DFT results

Task: estimate the r²SCAN result for Ca4ScSn3 intermetallic (#140).
Answer: E_hull 0.0 meV atom⁻¹, cohesive energy per atom 3.55 eV per atom, electronic density of states at the Fermi level N(EF) 0.18 per eV per atom, band value of the electronic specific heat coefficient 3.44 mJ/(mol K²), mass per unit volume 3.99 g/cc and formation energy with SOC -0.781 eV per atom